Computed values

Formula & Space group & System & Method & Remark & Result \\
\hline
AlTi3N4 & Pm-3m & - & r2SCAN meta-GGA & - & volume 9 Å³/atom \\
PdPt9Al2 & P4/mmm & - & r2SCAN meta-GGA & - & states at the Fermi level per eV per atom of its element (Pd 4d) 0.75; states at the Fermi level per eV per atom of its element (Pt 5d) 0.93; states at the Fermi level per eV per atom of its element (Al 3p) 0.11 \\
ZrPdAl2 & Cmcm & - & r2SCAN meta-GGA & - & permittivity at 633 nm (ε1) 0.53; permittivity at 633 nm (ε2) 24 \\
CaMg(AsO4)F & C2/c & Al on Mg's site, in the growth that favours it most & r2SCAN with HSE06 band edges & - & formation energy with Fermi level at valence band top (charge +1) -3.36 eV; formation energy with Fermi level at valence band top (charge -1) 6.80 eV \\
Li2TlCa4InO8 & Cmmm & - & r2SCAN+rVV10 & - & density 5.10 g/cm³; energy above competing phases 27 meV/atom; cohesive energy 4.94 eV/atom \\
TiW2Te2Se4 & P3m1 & - & r2SCAN+rVV10 & - & formation energy -0.6 eV/atom \\
C40 VSi2 & P6222 & - & mBEEF & - & density of states within about 0.2 eV of the Fermi level 0.532 states/eV per atom; energy relative to the P6422 structure 0.00 meV/atom \\
TmYO2(CN2) & P3m1 & - & r2SCAN shifted to the HSE06 gap & 4f levels left out & onset of direct absorption at 1 per μm 6.02 eV; theoretical onset above band gap 0.78 eV; onset of direct absorption at 10 per μm 6.32 eV; direct absorption at 589 nm 0.00 per μm; efficiency of an ideal solar cell 0.5 μm thick by direct absorption 0.0 % \\